{"formula": "tetragonal Al2 Ga2 In3 P7", "sg": "No. 119", "xc": "GGA-PBEsol", "remark": "without LO-TO splitting", "top optical phonon [cm⁻¹]": 441}
{"formula": "orthorhombic Mo1 Ta6 W5", "sg": "No. 71", "xc": "EAM (force field)", "remark": "without LO-TO splitting", "top optical phonon [cm⁻¹]": 216}
{"formula": "cubic Co1 O6 Sr2 Ta1", "sg": "No. 225", "xc": "r²SCAN+U", "remark": "without LO-TO splitting", "top optical phonon [cm⁻¹]": 866}
{"formula": "monoclinic Ba1 Mn3 O14 P4", "sg": "No. 14", "xc": "r²SCAN+U", "remark": "without LO-TO splitting", "top optical phonon [cm⁻¹]": 1210}
{"formula": "A15 V₃Sn", "xc": "r2SCAN meta-GGA", "remark": "without LO-TO splitting", "top optical phonon [cm⁻¹]": 262}
{"formula": "tetragonal Bi2 Br1 O4 Sm1", "sg": "No. 123", "xc": "r2SCAN meta-GGA", "remark": "without LO-TO splitting", "top optical phonon [cm⁻¹]": 532}
{"formula": "rhombohedral As1 I1 Te1", "sg": "No. 160", "xc": "HSE06+D3", "remark": "without LO-TO splitting", "top optical phonon [cm⁻¹]": 236}
{"formula": "tetragonal Al1 Li1 O2", "sg": "No. 122", "xc": "GGA-PBEsol", "remark": "without LO-TO splitting", "top optical phonon [cm⁻¹]": 751}
{"formula": "monoclinic Cd3 Hg1 S1 Te3", "sg": "No. 6", "case": "at 3 GPa", "xc": "Stillinger-Weber (force field)", "remark": "without LO-TO splitting", "top optical phonon [cm⁻¹]": 357}
{"formula": "monoclinic Cl5 Hg2 K1", "sg": "No. 11", "xc": "r²SCAN+rVV10", "remark": "without LO-TO splitting", "top optical phonon [cm⁻¹]": 343}
{"formula": "rhombohedral Cr1 K1 Se2", "sg": "No. 166", "xc": "r2SCAN meta-GGA", "remark": "without LO-TO splitting", "top optical phonon [cm⁻¹]": 269}
{"formula": "monoclinic Ca1 Hf4 O12 Sr3", "sg": "No. 6", "xc": "r2SCAN meta-GGA", "remark": "without LO-TO splitting", "top optical phonon [cm⁻¹]": 808}
{"formula": "cubic Fe1 Ga6 Ge6 Tb4", "sg": "No. 229", "xc": "r2SCAN meta-GGA", "remark": "without LO-TO splitting", "top optical phonon [cm⁻¹]": 200}
{"formula": "trigonal Cd3 N2", "sg": "No. 164", "xc": "r2SCAN meta-GGA", "remark": "without LO-TO splitting", "top optical phonon [cm⁻¹]": 336}
{"formula": "trigonal K2 O2 Sr1", "sg": "No. 164", "xc": "SevenNet-l3i5 (machine-learned potential)", "remark": "doubtful: it relaxed to a cell whose proportions differ from the given one's by over 8%; without LO-TO splitting", "top optical phonon [cm⁻¹]": 372}
{"formula": "hexagonal Ge1 Sn1", "sg": "No. 186", "xc": "GGA-PBEsol", "remark": "without LO-TO splitting", "top optical phonon [cm⁻¹]": 232}